* NbP in I41md: PBEsol unit cell volume (8 atoms) 124.3 Å³
* BInNSb in P3m1: r2SCAN+rVV10 unit cell volume 210.1 Å³, number of formula units Z 3, volume per atom 17.51 Å³